| formula | space group | case | theory | remark | result |
|---|---|---|---|---|---|
| half-Heusler NiYSb | - | evaluated at temperature T = 600 K | r2SCAN | - | ω at 50% κ_ph accumulation (100 nm grains) 101 cm⁻¹; ω at 90% κ_ph accumulation (100 nm grains) 144 cm⁻¹ |
| Bi₃Sn | Pmmn | - | r²SCAN+rVV10 | - | real part of the dielectric function at 633 nm -28; ε_2 at 633 nm 33 |
| NbPt3Zn2 | P4/mmm | - | PET-MAD-S 1.6 (machine-learned potential) | - | frequency of the highest optical mode at Γ in the computed cell 233.8 cm⁻¹ |
| Rh₂SrBaN₂ | P4̄m2 | - | r2SCAN | - | interband part of Im ε(ω) at a photon energy of 3 eV 7.3; interband part of Im ε(ω) at a photon energy of 5 eV 3.3 |
| ZnAgAu₂ | P4/mmm | - | WC | - | bulk modulus B 148 GPa |
| RhYBa₃O₆ | R3̄c | - | r2SCAN | - | Frohlich constant for electrons 3.97; binding energy of the electron polaron 200 meV; mean LO phonon frequency ω_LO 48 meV |
| IrY₆O₁₂ | R3̄ | +3% [0001] uniaxial strain | r2SCAN | doubtful | conduction-band effective mass 2.26 m_0 |
| InGa2N3 | Cmc21 | - | r2SCAN | signs depend on the cell's orientation | e15 0.37 C/m2; e24 0.32 C/m2; e31 0.52 C/m2; e32 0.50 C/m2; e33 -1.07 C/m2 |
| CoIrW₂ | P4/mmm | with the lattice vectors of W₂IrRh | r²SCAN+SOC | - | density of states N(E) averaged over approximately E_F ± 0.2 eV 0.584 states/eV per atom; mean Fermi speed 5.062 10⁵ m/s |
| YbNa₂GeO₄ | I4̄2m | evaluated at temperature T = 600 K | r2SCAN | - | median mean free path (MFP) of heat-conducting phonons 14 nm; median v_g of heat-carrying phonons 2.2 km s⁻¹; thermal-conductivity-weighted median phonon lifetime 6.0 ps |
| MnCuS₂ | P4̄m2 | - | r2SCAN | - | intraband plasma frequency 3.54 eV; root-mean-square Fermi velocity 4.65 ×10⁵ m/s; electrical resistivity times electron MFP 20.0 ×10⁻¹⁶ Ω m²; minimum plasma frequency 3.12 eV; maximum plasma frequency 3.73 eV; ρ × λ (best axis) 17.9 ×10⁻¹⁶ Ω m² |
| SrCaPI | R3m | - | PBEsol | - | wavenumber of the lowest-lying optical phonon at the Brillouin zone centre (negative if imaginary) 64.88 cm⁻¹; mean high-frequency relative permittivity 6.106; mean κ_lat (T = 300 K) 1.984 W/m·K; 300 K lattice thermal conductivity (LTC) transverse to the c axis 2.327 W/m·K; phonon thermal conductivity along the c-axis at 300 K 1.296 W/m·K; mean κ_lat of the monoisotopic crystal at T = 300 K 1.990 W/m·K |
| GaMg₂CuS₄ | I4̄ | - | PBEsol | - | ε(0) 8 |
| CaNi2Al5 | Immm | - | r2SCAN | - | 3d-projected local density of states at the Fermi level per eV per calcium atom 0.26; 3d-projected local density of states at the Fermi level per eV per nickel atom 0.32; 3p-projected local density of states at the Fermi level per eV per aluminum atom 0.27 |
| PaNiSr₂O₆ | C2/m | - | r²SCAN+U | - | electron effective mass along the b axis 0.37 m_0; m_e* along c 0.64 m_0 |
| Mn₅MoW₂B₂ | P4/mbm | - | r2SCAN | - | size of the spin moment per molybdenum atom with spin-orbit interaction included 0.66 μ_B |
| InTiZr₃ | Cmcm | - | r2SCAN | - | absolute value of eQV_zz/h at the indium nucleus 121 MHz; highest NQR transition frequency for In 19.4 MHz |
| SrFeC₂O₆ | P1̄ | - | r²SCAN+U | - | shear modulus 29.1 GPa; Young's modulus E 78.8 GPa; Poisson ratio 0.35; density 3.69 g/cm³; bulk modulus B 84.3 GPa; universal anisotropy index A^U 3.2 |
| In₂Ni₄ZrSc | P6̄m2 | - | r2SCAN | - | abs. cross section per particle volume (small sphere in water, 400–700 nm) 15 μm²/μm³; abs. cross section per particle volume (small sphere in water, 700–1350 nm) 7.2 μm²/μm³ |
| PbSnS2 | Amm2 | -0.5% biaxial strain in the (001) plane | rSCAN | - | m_h* (harmonic average over directions) 0.213 m_0 |
| Nb₄Se₃S₅ | Cm | Cm-ordered, unlike-pair fraction 58% | PET-MAD-S 1.6 (machine-learned potential) | doubtful: it includes the strain energy of another functional's geometry | ΔH_f -1.1 eV atom⁻¹ |
| Th₂FeAcN₅ | I4/mcm | - | r2SCAN | - | mean Bader charge on iron atoms 1.34 e; mean Bader charge on actinium atoms 2.08 e; mean Bader charge on thorium atoms 2.38 e; mean Bader charge on nitrogen atoms -1.63 e |
| Zr2Ti2N3 | C2/m | (001) surface | r2SCAN | - | surface energy γ 2.1 J/m² |
| Ca₃Sb₂S₄Te₂ | R3̄m | - | r²SCAN+rVV10 | - | theoretical E_gap 1.3 eV |
| Sc₂SiGeS₆ | R3 | - | rVV10 | - | theoretical E_gap 1.2 eV |
| double perovskite NbInBa₂O₆ | - | antisite indium on the barium sublattice, at the allowed chemical potentials that minimize its formation energy | r²SCAN with HSE06 band edges | - | E_f(q = 0, E_F = E_VBM) 2.06 eV; E_f(q = -1, E_F = E_VBM) 4.39 eV |
| Aurivillius-phase Nb₂Bi₂BaO₉ | - | - | r²SCAN + spin-orbit coupling | - | undoped Seebeck coefficient at 900 K -819 μV K⁻¹ |
| ScCsGeS₄ | I222 | - | G0W0 from r²SCAN | - | theoretical difference between the direct and fundamental G0W0 band gaps without excitonic effects 0.00 eV |
| Zr5Te6 | P-3m1 | - | r²SCAN+rVV10 | - | shear modulus 47 GPa; Young's modulus E 118 GPa |
| amorphous Ni84P16 | - | - | r2SCAN | a learned potential made the glass | harmonic vibrational heat capacity per unit mass at 500 K 0.443 J/g·K; harmonic vibrational heat capacity per unit mass at 600 K 0.448 J/g·K |
| SnCu₂O₃ | Imm2 | - | r²SCAN + spin-orbit coupling | The undoped crystal's own electrons and holes change the coefficient by 10 μV/K or more up to 10²¹ per cm³ at 300 K, up to 10²¹ at 600 K and up to 10²¹ at 900 K, and the second set's often at heavier doping and lower temperature too. Those values, of which some even have their sign reversed, hang on the overlap, and on giving electrons and holes the same relaxation time. r2SCAN can close a real gap. HSE06 gives these bands no gap | a-axis electrical conductivity per relaxation time σ/τ of the undoped material at 300 K 18 ×10¹⁸ per Ω m s; a-axis electrical conductivity per relaxation time σ/τ of the undoped material at 600 K 25 ×10¹⁸ per Ω m s; a-axis electrical conductivity per relaxation time σ/τ of the undoped material at 900 K 33 ×10¹⁸ per Ω m s; intrinsic σ/τ along b at 300 K 12 ×10¹⁸ per Ω m s; intrinsic σ/τ along b at 600 K 16 ×10¹⁸ per Ω m s; intrinsic σ/τ along b at 900 K 19 ×10¹⁸ per Ω m s |
| K3OI | Pm-3m | - | r²SCAN, quasi-harmonic to first order | - | average linear CTE at 300 K (r2SCAN) 29.7 10⁻⁶/K; mode-averaged Grüneisen parameter at 300 K calculated with the r²SCAN functional 1.42; r2SCAN thermal pressure coefficient at 300 K 1.88 MPa/K |